Calculations on Sr₂ZnSi₃ (Imm2) with PBEsol with the coupling to phonons yield a Sommerfeld coefficient γ of 6.58 mJ/(mol K²).

With PBEsol with the coupling to phonons, we obtain for ZrNb₂MoN₄ (P6̄m2) a Sommerfeld coefficient γ of 8.93 mJ/(mol K²).

With PBEsol with the coupling to phonons, we obtain for Li₅Bi₆ (Immm) a Sommerfeld coefficient γ of 16.09 mJ/(mol K²).

With PBEsol with the coupling to phonons, we obtain for ZrCd (P4/mmm) a Sommerfeld coefficient γ of 3.03 mJ/(mol K²).

Calculations on Ac₂Cu (P3̄m1) with PBEsol with the coupling to phonons yield a Sommerfeld coefficient γ of 16.94 mJ/(mol K²).

Calculations on Ni₂PtSi (I4/mcm) with PBEsol with the coupling to phonons yield a Sommerfeld coefficient γ of 2.50 mJ/(mol K²).

Calculations on Pt₅InP (P4/mmm) with PBEsol with the coupling to phonons yield a Sommerfeld coefficient γ of 3.52 mJ/(mol K²).

With PBEsol with the coupling to phonons, we obtain for YAgAl₂ (R3̄m) a Sommerfeld coefficient γ of 8.58 mJ/(mol K²).